Ti2RuNi2Ga5 (space group P4/mmm) by PET-OMat-S (machine-learned potential) => cell volume V 141.3 Å³, number of formula units Z 1, volume per atom 14.13 Å³
ordered Mg<sub>0.5</sub>Zn<sub>0.5</sub>Te (space group R3m) by WC => cell volume V (hexagonal axes, 24 atoms) 733.7 Å³, volume per atom 30.57 Å³